Crystal; Symmetry; System; Functional; Remark; Result; lab value
BaCa2Mg; P4/mmm; -; r2SCAN meta-GGA; -; cell volume per atom 42.5 A^3/atom; -
Ba5Sb4; Cmce, #64; -; r²SCAN with spin–orbit coupling; The undoped crystal's own electrons and holes change the coefficient by 10 μV/K or more up to 10¹⁹ per cm³ at 600 K and up to 10²⁰ at 900 K, and the second set's often at heavier doping and lower temperature too. Those values hang on the gap, and on giving electrons and holes the same relaxation time. r2SCAN usually makes a gap too narrow. HSE06 gives these bands a gap of 0.69 eV; "intrinsic thermopower at 300 K with a scattering rate proportional to the density of states 726 μV K⁻¹; intrinsic thermopower at 600 K with a scattering rate proportional to the density of states 352 μV K⁻¹; intrinsic thermopower at 900 K with a scattering rate proportional to the density of states 207 μV K⁻¹"; -
GaNi2Eu; P6_3/mmc, #194; -; HISS; -; wavenumber of the lowest-lying optical phonon at the Brillouin zone centre (negative if imaginary) 37.19 1/cm; -
LaMo2SbO9; C2/c; -; r²SCAN shifted to the HSE06 gap; -; "direct absorption edge (α = 1 μm⁻¹) 4.43 eV; calculated absorption onset energy minus bandgap 0.11 eV; direct absorption edge (α = 10 μm⁻¹) 4.64 eV; direct-transition absorption coefficient α(589 nm) 0.00 per μm; theoretical maximum power conversion efficiency of a 0.5 μm thick solar cell from direct absorption 0.0 %"; -
CrB-type strontium monosilicide; -; electron carriers; r²SCAN with spin–orbit coupling; The undoped crystal's own electrons and holes change the coefficient by 10 μV/K or more up to 10²¹ per cm³ at 300 K, up to 10²¹ at 600 K and up to 10²¹ at 900 K, and the second set's often at heavier doping and lower temperature too. Those values, of which some even have their sign reversed, hang on the overlap, and on giving electrons and holes the same relaxation time. r2SCAN can close a real gap; "thermopower S with 1e+18 carriers/cm³ at 900 K -9 μV K⁻¹; thermopower S with 1e+19 carriers/cm³ at 900 K -9 μV K⁻¹; thermopower S with 1e+20 carriers/cm³ at 900 K -10 μV K⁻¹; thermopower S with 1e+21 carriers/cm³ at 900 K -21 μV K⁻¹"; -
V2P3O11; P-1, #2; -; HSE06 hybrid DFT; -; calculated energy gap 1.40 eV; -
ordered CdBeS0.5Te1.5; P3m1, #156; -; vdW-DF3-opt1; -; E_form -0.33 eV/atom; -
AgCu2PSe4; I-42m; Br on Se's site, in the growth that favours it most; r²SCAN with HSE06 band edges; further charges may be stable; midgap formation energy 1.44 eV; -
CoHPO3·H2O; Pc, #7; -; r²SCAN+U+rVV10; -; "mass density 2.68 g/cm3; energy above the convex hull of competing phases 42 meV per atom"; -
germanium disulfide; I-42d, #122; -; rMGGAC; -; "calculated maximum gap around the Fermi energy 3.375 eV; calculated occupied-unoccupied gap 3.375 eV"; GeS2 (phase not stated): band gap 3.4 eV
Au2V; Cmcm, #63; +2.4% biaxial strain in the (010) plane; HSE06 hybrid DFT; -; N(E) within ~0.4 eV of EF 0.337 states/eV per atom; -
Al3Ni4Ge; R3, #146; -; r2SCAN meta-GGA; -; "electric field gradient (EFG) Vzz at aluminum nuclei -1.88 ×10²¹ V/m²; electric field gradient asymmetry η at the aluminum nucleus 0.23; abs(CQ) for Al 6.65 MHz; highest Al NQR frequency 1.97 MHz; electric field gradient (EFG) Vzz at germanium nuclei -7.14 ×10²¹ V/m²; electric field gradient asymmetry η at the germanium nucleus 0.00"; -
C30H28S2; P-1, #2; -; r²SCAN+rVV10; -; "2p-projected electron count per C site in the occupied bands 3.1; 1s-projected electron count per H site in the occupied bands 0.7; centroid of the occupied H 1s PDOS (E_VBM = 0) -5.45 eV; 3p-projected electron count per S site in the occupied bands 3.9; centroid of the occupied S 3p PDOS (E_VBM = 0) -4.13 eV"; -
Sc2Co3Al; -; (10-10) film, about 9 Å thick (on the ordered crystal's own axes), with Fe for the outermost Co; HSE12s; -; net magnetization 0.76 μ_B/atom; -
P6/mmm YGa2(10-11) on Fd-3m MgAl2O4(110); -; -; r²SCAN+rVV10; -; "shortest interatomic distance across the interface 2.06 angstrom; interface dipole 0.263 eV"; -
Zn4Sc3Y; P4/mmm, #123; -; r2SCAN meta-GGA; -; ρλ along the worst axis 15.3 ×10⁻¹⁶ Ω m²; -
RhLa2; Cmcm, #63; -; r2SCAN meta-GGA; -; "electric field gradient (EFG) Vzz at rhodium nuclei -10.9 ×10²¹ V/m²; electric field gradient asymmetry η at the rhodium nucleus 0.52"; -
SrTiO3/K0.5Na0.5Nb0.5Sb0.5O3 heterojunction (substrate: SrTiO3(001)); -; -; a dielectric-dependent hybrid with spin–orbit coupling; this method failed a lab check: barrier for electrons; conduction-band edge of K0.5Na0.5Nb0.5Sb0.5O3 above that of SrTiO3 0.703 eV; -
CaHfF6; Cmme; -; r2SCAN meta-GGA; -; "mean net atomic charge of Ca from Bader analysis 1.74 e; mean net atomic charge of Hf from Bader analysis 2.93 e; mean net atomic charge of F from Bader analysis -0.78 e"; -
Zr2CN4; P2_1/c, #14; -; the RPA on formation and cohesion (on r²SCAN's orbitals); from hcp Zr; formation energy E_f at the RPA level -1.02 eV/atom; -
Ag2CaGe2; Fmmm, #69; -; optB88-vdW; -; N(E) within ~0.4 eV of EF 0.319 states/eV per atom; -
InBi3Te6; Cm, #8; -; r²SCAN+rVV10; -; "shear modulus of elasticity 15 GPa; elastic modulus (E) 39 GPa"; -
In3N2As; P3m1; -; DFT (PBEsol); -; wavenumber of the lowest-lying optical phonon at the Brillouin zone centre (negative if imaginary) 39.99 1/cm; -
Ru2MoV; P4/mmm, #123; -; r2SCAN meta-GGA; -; density of states at the Fermi level 0.54 per eV per atom; -
V4Ti2Ge3C3; C2/c, #15; -; r2SCAN meta-GGA; -; "Ti 3d partial density of states at the Fermi level per eV per Ti atom 0.69; V 3d partial density of states at the Fermi level per eV per V atom 1.10; Ge 4s partial density of states at the Fermi level per eV per Ge atom 0.026; Ge 4p partial density of states at the Fermi level per eV per Ge atom 0.19; C 2p partial density of states at the Fermi level per eV per C atom 0.059"; -
Nb2GaAgS5; Pm, #6; -; r²SCAN+rVV10; -; net magnetization 0.00 μ_B/atom; -
Hf2Zr3Rh2; C2/m; -; r2SCAN meta-GGA; -; "5d-projected electron count per Hf site in the occupied bands 2.9; occupied Hf 5d band center relative to the Fermi level -1.69 eV; 4d-projected electron count per Zr site in the occupied bands 3.0; occupied Zr 4d band center relative to the Fermi level -1.95 eV; 4d-projected electron count per Rh site in the occupied bands 8.3; occupied Rh 4d band center relative to the Fermi level -3.33 eV"; -
Al2TeSe4; I4/m, #87; -; HSE06+D3; -; E_form -0.70 eV/atom; -
CaGeIrO5; C2/c, #15; -; HSE06 hybrid DFT; -; calculated energy gap 1.52 eV; -
Os2SmB2; Fddd, #70; -; r2SCAN meta-GGA; -; "shear modulus of elasticity 65.1 GPa; elastic modulus (E) 177 GPa; Poisson ratio (ν) 0.36; mass density 12.4 g/cm3; inverse volume compressibility 208 GPa; universal anisotropy 0.91"; -
ordered LiIn0.5Al0.5Se0.5S1.5; P1, #1; +0.8% biaxial strain in the (001) plane; HSE06 hybrid DFT; -; calculated energy gap 3.76 eV; -
InBiO4; P2/c, #13; -; r²SCAN with spin–orbit coupling; The undoped crystal's own electrons and holes change the coefficient by 10 μV/K or more up to 10¹⁹ per cm³ at 300 K, up to 10²⁰ at 600 K and up to 10²¹ at 900 K, and the second set's often at heavier doping and lower temperature too. Those values, of which some even have their sign reversed, hang on the gap, and on giving electrons and holes the same relaxation time. r2SCAN usually makes a gap too narrow. HSE06 gives these bands a gap of 1.16 eV; "undoped σ/τ along the least conducting axis at 300 K 0.035 ×10¹⁸ per Ω m s; undoped σ/τ along the least conducting axis at 600 K 1.0 ×10¹⁸ per Ω m s; undoped σ/τ along the least conducting axis at 900 K 3.2 ×10¹⁸ per Ω m s"; -